r²SCAN+rVV10 gives InMo3Te3 (space group P63/m) (remark: may be too low, without LO-TO splitting) a highest phonon frequency of 287 cm-1. r2SCAN meta-GGA gives CrO6SrTe (space group #149) a highest phonon frequency of 741 cm-1, a mean phonon frequency of 385 cm-1, a Debye temperature of the mean phonon frequency of 738 K, a widest phonon gap of 28 cm-1, a zero point energy of 71.6 meV/atom and an isochoric specific heat at 298 K of 0.453 J/(g K). r2SCAN meta-GGA gives GdY3O6 (gadolinium yttrium oxide) (space group #5) a highest phonon frequency of 604 cm-1, a highest longitudinal phonon frequency at gamma of 600 cm-1, a mean phonon frequency of 312 cm-1, a Debye temperature of the mean phonon frequency of 598 K, a widest phonon gap of 34 cm-1 and a zero point energy of 58.0 meV/atom. r²SCAN+rVV10 predicts that ZnIn2TeSe3 (space group P1) has a highest phonon frequency of 231 cm-1, a highest longitudinal phonon frequency at gamma of 231 cm-1, a mean phonon frequency of 133 cm-1, a Debye temperature of the mean phonon frequency of 255 K and a zero point energy of 24.7 meV/atom. r²SCAN+rVV10 gives GeMnTe4Tl2 (space group #121) (remark: may be too low, without LO-TO splitting) a highest phonon frequency of 229 cm-1. r2SCAN meta-GGA gives SrLa3V4O16 (strontium lanthanum vanadium oxide) (space group #115) (remark: may be too low, without LO-TO splitting) a highest phonon frequency of 882 cm-1. r²SCAN+rVV10 predicts that Rb6MgS4 (space group P63mc) has a highest phonon frequency of 329 cm-1, a highest longitudinal phonon frequency at gamma of 329 cm-1, a mean phonon frequency of 128 cm-1, a Debye temperature of the mean phonon frequency of 246 K, a widest phonon gap of 44 cm-1 and a zero point energy of 23.9 meV/atom. r2SCAN meta-GGA gives L21 AlFe2Ta a highest phonon frequency of 399 cm-1, a highest longitudinal phonon frequency at gamma of 391 cm-1, a mean phonon frequency of 257 cm-1, a Debye temperature of the mean phonon frequency of 494 K, a widest phonon gap of 35 cm-1 and a zero point energy of 47.9 meV/atom. r2SCAN meta-GGA predicts that TlBa2NbO6 (space group I4/m) has a highest phonon frequency of 772 cm-1, a mean phonon frequency of 264 cm-1, a Debye temperature of the mean phonon frequency of 507 K, a widest phonon gap of 108 cm-1, a zero point energy of 49.1 meV/atom and an isochoric specific heat at 298 K of 0.316 J/(g K). r²SCAN+rVV10 predicts that BaS3Te (space group #62) has a highest phonon frequency of 372 cm-1, a mean phonon frequency of 160 cm-1, a Debye temperature of the mean phonon frequency of 307 K, a widest phonon gap of 72 cm-1, a zero point energy of 29.7 meV/atom and an isochoric specific heat at 298 K of 0.323 J/(g K). r2SCAN meta-GGA gives Nd2O4 (space group #12) a highest phonon frequency of 864 cm-1, a mean phonon frequency of 311 cm-1, a Debye temperature of the mean phonon frequency of 597 K, a widest phonon gap of 302 cm-1, a zero point energy of 57.9 meV/atom and an isochoric specific heat at 298 K of 0.345 J/(g K). r2SCAN meta-GGA predicts that FNbO3Zn (space group #12) has a highest phonon frequency of 1015 cm-1, a highest longitudinal phonon frequency at gamma of 1015 cm-1, a mean phonon frequency of 343 cm-1, a Debye temperature of the mean phonon frequency of 659 K, a widest phonon gap of 49 cm-1 and a zero point energy of 63.9 meV/atom. r2SCAN meta-GGA predicts that yttrium oxytelluride (space group #70) has a highest phonon frequency of 537 cm-1, a highest longitudinal phonon frequency at gamma of 537 cm-1, a mean phonon frequency of 243 cm-1, a Debye temperature of the mean phonon frequency of 465 K, a widest phonon gap of 29 cm-1 and a zero point energy of 45.1 meV/atom. r2SCAN meta-GGA predicts that AuInS2 (gold indium sulfide) (space group #166) has a highest phonon frequency of 419 cm-1, a mean phonon frequency of 185 cm-1, a Debye temperature of the mean phonon frequency of 356 K, a widest phonon gap of 83 cm-1, a zero point energy of 34.5 meV/atom and an isochoric specific heat at 298 K of 0.243 J/(g K). r2SCAN meta-GGA predicts that Sr3LaNb3O12 (strontium lanthanum niobium oxide) (space group #146) has a highest phonon frequency of 842 cm-1, a highest longitudinal phonon frequency at gamma of 842 cm-1, a mean phonon frequency of 323 cm-1, a Debye temperature of the mean phonon frequency of 620 K, a widest phonon gap of 23 cm-1 and a zero point energy of 60.1 meV/atom. r²SCAN+rVV10 predicts that Ca5MnSe6 (calcium manganese selenide) (space group #12) has a highest phonon frequency of 271 cm-1, a highest longitudinal phonon frequency at gamma of 266 cm-1, a mean phonon frequency of 150 cm-1, a Debye temperature of the mean phonon frequency of 287 K, a widest phonon gap of 0 cm-1 and a zero point energy of 27.8 meV/atom. r2SCAN meta-GGA gives Hg1212 (space group #123) a highest phonon frequency of 665 cm-1, a highest longitudinal phonon frequency at gamma of 664 cm-1, a mean phonon frequency of 256 cm-1, a Debye temperature of the mean phonon frequency of 491 K, a widest phonon gap of 0 cm-1 and a zero point energy of 47.6 meV/atom. r2SCAN meta-GGA gives the Hf-Mn compound HfMn2 (space group #194) a highest phonon frequency of 328 cm-1, a mean phonon frequency of 176 cm-1, a Debye temperature of the mean phonon frequency of 337 K, a widest phonon gap of 0 cm-1, a zero point energy of 32.6 meV/atom and an isochoric specific heat at 298 K of 0.243 J/(g K). r2SCAN meta-GGA gives Sr5Co2N4 (strontium cobalt nitride) (space group #130) a highest phonon frequency of 718 cm-1, a highest longitudinal phonon frequency at gamma of 718 cm-1, a mean phonon frequency of 234 cm-1, a Debye temperature of the mean phonon frequency of 448 K, a widest phonon gap of 247 cm-1 and a zero point energy of 43.4 meV/atom. r2SCAN meta-GGA gives D019 WCo3 (space group P63/mmc) a highest phonon frequency of 314 cm-1, a mean phonon frequency of 208 cm-1, a Debye temperature of the mean phonon frequency of 399 K, a widest phonon gap of 0 cm-1, a zero point energy of 38.7 meV/atom and an isochoric specific heat at 298 K of 0.253 J/(g K). r2SCAN meta-GGA gives CuPtO2 (copper platinum oxide) (space group #53) a highest phonon frequency of 660 cm-1, a mean phonon frequency of 348 cm-1, a Debye temperature of the mean phonon frequency of 668 K, a widest phonon gap of 21 cm-1, a zero point energy of 64.8 meV/atom and an isochoric specific heat at 298 K of 0.263 J/(g K). r²SCAN+rVV10 gives ordered SrSe0.75S0.25 (space group #166) a highest phonon frequency of 263 cm-1, a highest longitudinal phonon frequency at gamma of 263 cm-1, a mean phonon frequency of 131 cm-1, a Debye temperature of the mean phonon frequency of 250 K, a widest phonon gap of 0 cm-1 and a zero point energy of 24.3 meV/atom. r²SCAN+U+rVV10 gives MnC4H4O4·4H2O (space group #2) a highest phonon frequency of 3536 cm-1, a highest longitudinal phonon frequency at gamma of 3536 cm-1, a mean phonon frequency of 1096 cm-1, a Debye temperature of the mean phonon frequency of 2103 K, a widest phonon gap of 1273 cm-1 and a zero point energy of 203.8 meV/atom. r2SCAN meta-GGA predicts that Zr3O3N2 (space group Cm) has a highest phonon frequency of 849 cm-1, a highest longitudinal phonon frequency at gamma of 849 cm-1, a mean phonon frequency of 373 cm-1, a Debye temperature of the mean phonon frequency of 715 K, a widest phonon gap of 0 cm-1 and a zero point energy of 69.3 meV/atom. r²SCAN+U gives Ba2CoF6 (barium cobalt fluoride) (space group #64) a highest phonon frequency of 464 cm-1, a highest longitudinal phonon frequency at gamma of 460 cm-1, a mean phonon frequency of 209 cm-1, a Debye temperature of the mean phonon frequency of 401 K, a widest phonon gap of 0 cm-1 and a zero point energy of 38.9 meV/atom. r2SCAN meta-GGA predicts that sodium aluminum dioxide (space group #33) has a highest phonon frequency of 922 cm-1, a highest longitudinal phonon frequency at gamma of 922 cm-1, a mean phonon frequency of 409 cm-1, a Debye temperature of the mean phonon frequency of 785 K, a widest phonon gap of 94 cm-1 and a zero point energy of 76.1 meV/atom. r2SCAN meta-GGA gives ScSe2 (scandium selenide) (space group #12) a highest phonon frequency of 297 cm-1, a mean phonon frequency of 162 cm-1, a Debye temperature of the mean phonon frequency of 310 K, a widest phonon gap of 0 cm-1, a zero point energy of 30.1 meV/atom and an isochoric specific heat at 298 K of 0.348 J/(g K). r²SCAN+rVV10 predicts that calcium borohydride diammoniate (space group #60) has a highest phonon frequency of 3543 cm-1, a mean phonon frequency of 1198 cm-1, a Debye temperature of the mean phonon frequency of 2299 K, a widest phonon gap of 952 cm-1, a zero point energy of 222.9 meV/atom and an isochoric specific heat at 298 K of 1.96 J/(g K). r²SCAN+rVV10 gives Br2CeSe2 (space group #12) a highest phonon frequency of 317 cm-1, a highest longitudinal phonon frequency at gamma of 314 cm-1, a mean phonon frequency of 117 cm-1, a Debye temperature of the mean phonon frequency of 225 K, a widest phonon gap of 103 cm-1 and a zero point energy of 21.8 meV/atom. r2SCAN meta-GGA gives ErScS3 (erbium scandium sulfide) (space group #62) a highest phonon frequency of 406 cm-1, a highest longitudinal phonon frequency at gamma of 406 cm-1, a mean phonon frequency of 206 cm-1, a Debye temperature of the mean phonon frequency of 394 K, a widest phonon gap of 0 cm-1 and a zero point energy of 38.2 meV/atom. r²SCAN+U gives ZnCoTeO6 (space group P-31c) a highest phonon frequency of 720 cm-1, a highest longitudinal phonon frequency at gamma of 711 cm-1, a mean phonon frequency of 401 cm-1, a Debye temperature of the mean phonon frequency of 770 K, a widest phonon gap of 20 cm-1 and a zero point energy of 74.7 meV/atom. r2SCAN meta-GGA gives L12 Pt3Ag (space group Pm-3m) a highest phonon frequency of 205 cm-1, a mean phonon frequency of 121 cm-1, a Debye temperature of the mean phonon frequency of 232 K, a widest phonon gap of 0 cm-1, a zero point energy of 22.5 meV/atom and an isochoric specific heat at 298 K of 0.139 J/(g K).